* orthorhombic MgRuB (magnesium ruthenium boride) in Fddd, orthorhombic: r2SCAN Ru 4d PDOS at EF (states/eV/Ru atom) 0.35, B 2p PDOS at EF (states/eV/B atom) 0.12